Simulation summary

SrMgHg2In2 (P-3m1); MS1; density of states within about 0.2 eV of the Fermi energy: 0.400 states/eV per atom
TiHfTaGe6 (P2), at 3 GPa; r2SCAN; density of states within about 0.2 eV of the Fermi energy: 0.278 states/eV per atom
ThCr2Si2-type BaRu2As2 (I4/mmm); WC; density of states within about 0.2 eV of the Fermi energy: 0.366 states/eV per atom
(1 1 0)-oriented RuCo4Ni3 surface (Pmm2), 4.1 Å film; PBEsol; density of states within about 0.2 eV of the Fermi energy: 1.486 states/eV per atom; spin polarization around the Fermi energy: -36.01 %; largest single-site spin moment (m_max): 1.832 μ_B
NbPdAl (I4mm), on the lattice of NbPdGa; r²SCAN+SOC; density of states within about 0.2 eV of the Fermi energy: 0.334 states/eV per atom; mean carrier speed at the Fermi energy: 5.278 10⁵ m/s
CoPdNi2Si4 (Pm); PBEsol; density of states within about 0.2 eV of the Fermi energy: 0.260 states/eV per atom
hexagonal VSi2, +2.25% shear strain between [11-20] and [1-100]; LDA; density of states within about 0.2 eV of the Fermi energy: 0.584 states/eV per atom; E(ε) − E(0): 3.284 meV/atom; shearing stress: 3.816 GPa
hexagonal Ni3Sn; LAK; density of states within about 0.2 eV of the Fermi energy: 0.587 states/eV per atom
UAu2Ge2 (I4/mmm); r²SCAN+SOC (remark: not the ground state); density of states within about 0.2 eV of the Fermi energy: 0.443 states/eV per atom; largest single-site spin moment (m_max): 2.577 μ_B; highest atom-resolved orbital moment mL in absolute value: 1.379 μ_B
V2Al5Fe (P-4m2); PBEsol (remark: not the ground state); density of states within about 0.2 eV of the Fermi energy: 0.748 states/eV per atom; spin polarization around the Fermi energy: 3.27 %; largest single-site spin moment (m_max): 2.047 μ_B
Ag7Cu2 (P-1); HSE06; density of states within about 0.2 eV of the Fermi energy: 0.212 states/eV per atom
Ru3LiSi2 (P4/mmm), on the lattice of Ru3ZnSi2; r2SCAN; density of states within about 0.2 eV of the Fermi energy: 0.678 states/eV per atom; directionally averaged bare plasma frequency: 6.515 eV; intraband plasma frequency ωp (E ∥ ab): 7.523 eV; free-carrier plasma energy in the c direction: 3.764 eV; product of resistivity and electron mean free path, averaged over directions: 7.667 10⁻¹⁶ Ω m²; ρλ perpendicular to the c-axis: 5.988 10⁻¹⁶ Ω m²
WNiP (P-62m); HSE06 (remark: doubtful: the average over energy may be far from the value at the Fermi level itself, and can even change the other way); density of states within about 0.2 eV of the Fermi energy: 0.563 states/eV per atom
TaRu5 (P4/mmm); r2SCAN; density of states within about 0.2 eV of the Fermi energy: 0.950 states/eV per atom; directionally averaged bare plasma frequency: 7.155 eV; intraband plasma frequency ωp (E ∥ ab): 7.986 eV; free-carrier plasma energy in the c direction: 5.104 eV; product of resistivity and electron mean free path, averaged over directions: 5.844 10⁻¹⁶ Ω m²; ρλ perpendicular to the c-axis: 4.580 10⁻¹⁶ Ω m²
Au6NiBi (P4/mmm); OFR2; density of states within about 0.2 eV of the Fermi energy: 0.389 states/eV per atom
1T-TiS2, +1% uniaxial strain along [0001]; GFN1-xTB (tight binding) (remark: doubtful: it relaxed to a cell whose proportions differ from the given one's by over 8%); density of states within about 0.2 eV of the Fermi energy: 1.630 states/eV per atom; mean carrier speed at the Fermi energy: 0.506 10⁵ m/s; E(ε) − E(0): 0.100 meV/atom; uniaxial normal stress (compression negative): 0.628 GPa
V2Se (P4/nmm), on the lattice of V2Te; rVV10; density of states within about 0.2 eV of the Fermi energy: 0.921 states/eV per atom
Sc2InS (R-3m), +1.5% uniaxial strain along [1-100]; WC; density of states within about 0.2 eV of the Fermi energy: 0.522 states/eV per atom; mean carrier speed at the Fermi energy: 3.793 10⁵ m/s
Sc2CS (R-3m), on the lattice of Sc2NS; HSE06; density of states within about 0.2 eV of the Fermi energy: 0.025 states/eV per atom
Ca5Au4Mg (P4/mmm), -2.4% uniaxial strain along [001]; HSE06 (remark: doubtful); density of states within about 0.2 eV of the Fermi energy: 0.469 states/eV per atom
ZrNb5C4 (P3m1); MS1; density of states within about 0.2 eV of the Fermi energy: 0.573 states/eV per atom
PtNi2Cu3 (Amm2), +1.12% shear strain between [001] and [100]; r2SCAN; density of states within about 0.2 eV of the Fermi energy: 0.655 states/eV per atom; E(ε) − E(0): 0.185 meV/atom; shearing stress: 0.435 GPa
V5Pt3 (P-4m2); PBEsol; density of states within about 0.2 eV of the Fermi energy: 1.384 states/eV per atom
(11-20)-oriented Sc2SbS surface (R3m), 5.6 Å film; r²SCAN+SOC; density of states within about 0.2 eV of the Fermi energy: 0.600 states/eV per atom
ordered In0.25Al0.75P (I4/mmm); PBEsol; density of states within about 0.2 eV of the Fermi energy: 0.428 states/eV per atom
ordered Au2Te0.5Se2.5 (I4/m), on the lattice of Ag4TeSe5; TM; density of states within about 0.2 eV of the Fermi energy: 0.429 states/eV per atom
LuCo2B2 (Fddd); r²SCAN+rVV10; density of states within about 0.2 eV of the Fermi energy: 0.398 states/eV per atom
ZrZn (P4/mmm); LDA; density of states within about 0.2 eV of the Fermi energy: 0.288 states/eV per atom
Ta2CuPdAl2 (C2/m); mBEEF; density of states within about 0.2 eV of the Fermi energy: 0.634 states/eV per atom
AuAl (P2_13); r²SCAN+SOC; density of states within about 0.2 eV of the Fermi energy: 0.169 states/eV per atom
TiGe (Cmcm); HSE06; density of states within about 0.2 eV of the Fermi energy: 0.346 states/eV per atom; mean carrier speed at the Fermi energy: 3.463 10⁵ m/s
(0 1 0)-oriented ordered Ta0.6Nb0.4C surface (Immm), 8.9 Å film; PBEsol; density of states within about 0.2 eV of the Fermi energy: 0.335 states/eV per atom